{"compound": "Sr2ZnSn3", "space_group": "Pmm2", "method": "r2SCAN", "cell volume V [Å³]": 182.6, "number of formula units Z": 1}
{"compound": "LiBiS2", "space_group": "Fd-3m", "method": "HSEsol", "cell volume V [Å³]": 1332, "number of formula units Z": 16, "volume per atom [Å³]": 20.81}